RbAuSeS2 in C2/c was studied in r2SCAN+rVV10, where its hull distance equals 32 meV atom⁻¹, its cohesive energy E_c equals 3.23 eV/atom, its ρ equals 5.14 g cm⁻³ and its energy of formation including the spin-orbit interaction equals -0.522 eV/atom.